DFT (r2SCAN) gives Pd8Cu(110) in I4/mmm, tetragonal (5.8 Å thick film) an E_vac − EF of 5.07 eV. DFT (r2SCAN) gives the (112) surface of Ti2MnC2H in P4/nmm an E_vac − EF of 3.58 eV. DFT (r2SCAN) gives rocksalt ScP(110) (top layer half a layer of ScP, then ScP) an E_vac − EF of 4.40 eV. r²SCAN+rVV10 gives α-Tl(11-22) an E_vac − EF of 3.70 eV. As measured, Tl (P63/mmc) has a work function of 4.02 eV. DFT (r2SCAN) gives Ba3O2(110) in I4_1md, tetragonal an E_vac − EF of 2.07 eV. DFT (r2SCAN) predicts that La2Ni3Ru(01-12) in R-3m, rhombohedral (top layer 2 Ni, then La) has an E_vac − EF of 3.52 eV. hybrid DFT (HSE06) predicts that MnCo4Pd(110) in P2/m, monoclinic (6.6 Å thick film) has an E_vac − EF of 4.21 eV. DFT (r2SCAN) predicts that Zr5Pd9P7(010) in Amm2, orthorhombic (top layer Pd, then P) has an E_vac − EF of 4.98 eV. DFT (r2SCAN) predicts that Ba3Gd2O7(103) in I4/mmm, tetragonal has an E_vac − EF of 3.34 eV. hybrid DFT (HSE06) predicts that a (100) surface slab of Sc2Co2Zn (about 10 Å thick, orientation given in the ordered crystal's axes, with nickel in place of the outermost cobalt) has an E_vac − EF of 3.64 eV. DFT-PBEsol predicts that the (100) surface of Zr2Zn3 in P4/mbm (6.5 Å film) has an E_vac − EF of 3.42 eV. DFT (r2SCAN) gives ScNi4Sn(111) in F-43m, cubic (top layer half a layer of Sn, then 3 Ni) an E_vac − EF of 4.69 eV. hybrid DFT (HSE06) predicts that the (001) surface of SrLaCo in Cmcm (5.9 Å film) has an E_vac − EF of 2.38 eV. DFT-PBEsol gives a (100) surface slab of VTaC2 (approx. thickness 13 Å, W instead of the outermost V) an E_vac − EF of 4.13 eV. r²SCAN+rVV10 gives Y8Ge3AsTe4(01-12) in R-3m, rhombohedral (top layer 2 Y, then GeAsTe2) an E_vac − EF of 3.43 eV. DFT (r2SCAN) gives LiMnAl2(111) in Fm-3m, cubic an E_vac − EF of 3.62 eV. DFT-PBEsol predicts that TaRh(101) in P4/mmm, tetragonal has an E_vac − EF of 4.53 eV. DFT (r2SCAN) predicts that a (10-10) surface slab of SrLa2Cu6 (t_film ≈ 13 Å, surface ∥ parent {11-20}_hex, Ag replacing the outermost Cu) has an E_vac − EF of 3.60 eV. DFT (r2SCAN) gives Y6CN2(20-1) in C2/m, monoclinic an E_vac − EF of 3.67 eV. DFT (r2SCAN) gives YScO2(01-18) in R-3m, rhombohedral an E_vac − EF of 2.39 eV. r²SCAN+rVV10 gives the (116) surface of ThSiTe in I4/mmm (ending in Te over Th) an E_vac − EF of 3.92 eV. DFT (r2SCAN) predicts that the (100) surface of Au4ZnGe in Fddd (9.4 Å film) has an E_vac − EF of 4.64 eV. DFT (r2SCAN) predicts that the (110) surface of Zr8O3N in C2/m (ending in 2 O over 2 Zr) has an E_vac − EF of 3.79 eV. DFT (r2SCAN) gives the (100) surface of V3CP in Cmcm (ending in V3CP over V3CP) an E_vac − EF of 4.00 eV. DFT (r2SCAN) gives Hf2NbIn(001) in P4/mmm, tetragonal (top layer In, then Hf) an E_vac − EF of 4.12 eV. DFT (r2SCAN) predicts that the (101) surface of TaFeGe in Pnma has an E_vac − EF of 4.33 eV. DFT (r2SCAN) gives Hf2MnCo(102) in P4/mmm, tetragonal (top layer Hf2MnCo, then Hf2MnCo) an E_vac − EF of 4.19 eV. DFT (r2SCAN) gives ScAuAl4Ge2(10-14) in R-3m, rhombohedral (top layer Al, then Al and Ge) an E_vac − EF of 3.91 eV. DFT (r2SCAN) gives the (100) surface of TiFeRhAl in F-43m (ending in TiAl over FeRh) an E_vac − EF of 4.08 eV. DFT (r2SCAN) predicts that ScZr2N2(011) in Immm, orthorhombic (top layer Zr, then N) has an E_vac − EF of 3.58 eV. DFT (r2SCAN) predicts that Ca12Zn5In(011) in Immm, orthorhombic (top layer Zn, then 2 Ca) has an E_vac − EF of 2.93 eV. DFT (r2SCAN) predicts that TmNiGa(201) in Pnma, orthorhombic (ISPIN = 1) has an E_vac − EF of 3.64 eV.